DFT results

Calculations on Ti4N in Pm-3m with LDA yield a unit cell volume of 68.00 Å³, a number of atoms in the cell of 5 and a volume per atom of 13.60 Å³.
Calculations on Ga4N3As in #8 with LDA yield a unit-cell volume (16 atoms) of 217.8 Å³.
Calculations on Cu3HfTe4 in Pmc21 with rev-vdW-DF2 yield a volume of the unit cell of 392.0 Å³ and a number of atoms in the cell of 16.
Calculations on rock-salt SrO with optB88-vdW yield a unit cell volume of 137.6 Å³, a number of atoms in the cell of 8 and a volume per atom of 17.20 Å³.
With HSE06, we obtain for CaLaNi in #63 a unit cell volume (12 atoms) of 357.9 Å³.
Calculations on PbNi4O8 in #2 with r²SCAN yield a cell volume of 164.2 Å³, a number of atoms in the cell of 13 and a volume per atom of 12.63 Å³.
Calculations on Ru4NiSi5 in #12 with SevenNet-l3i5 (machine-learned potential) yield a volume of the unit cell (Z = 2) of 251.5 Å³.
Calculations on CdSn2ZnO4 in #44 with r²SCAN+rVV10 yield a unit cell volume (16 atoms) of 262.2 Å³ and a volume per atom of 16.39 Å³.
Calculations on LaYCN2O2 in #156 with PBEsol yield a volume of the conventional unit cell of 104.7 Å³, a number of formula units Z of 1 and a volume per atom of 14.95 Å³.
Calculations on Mo5Al3 in I4/mcm with r²SCAN yield a unit cell volume (Z = 4) of 488.1 Å³.
With PBEsol, we obtain for MgSnSe2 in #123 a unit cell volume (Z = 1) of 96.79 Å³.
Calculations on In2ZrN2S2 in #187 with PET-OMAD-S (machine-learned potential) yield a unit cell volume (7 atoms) of 122.4 Å³.